Formula	Symmetry	System	Functional	γ_surf [J m-2]
LuPtSn	P-62m, No. 189	(20-21) facet	r2SCAN meta-GGA	1.26